Simulation summary

DFT (r2SCAN) run on elpasolite Cs2NaScF6 in Fm-3m (remark: The zero-point shift is larger than 1.5 eV, far beyond any that we have tested, so it's doubtful) finished: temperature coefficient of the valence band edge at 300 K (fixed lattice) = 1.02 meV/K, zero-point renormalization of the valence band maximum at fixed lattice parameters = 712 meV, VBM renormalization at 300 K without thermal expansion = 891 meV
DFT (r2SCAN) run on RhPd2Pt6 in C2/m finished: Curie temperature TC = 377 K, mean-field estimate of the ordering temperature = 618 K, TCW = 504 K, spin wave (SW) bandwidth WSW = 832 meV
DFT (r2SCAN) run on SrCu4As3 in P4/mmm finished: ⟨q_Bader⟩(Sr) = 1.40 e, ⟨q_Bader⟩(Cu) = 0.19 e, ⟨q_Bader⟩(As) = -0.73 e
DFT (r2SCAN) run on MgSnSb2 in I-42d finished: calculated density = 4.61 g/cc, energy above the convex hull of competing phases = 6 meV atom⁻¹, cohesive energy (E_coh) = 2.73 eV/atom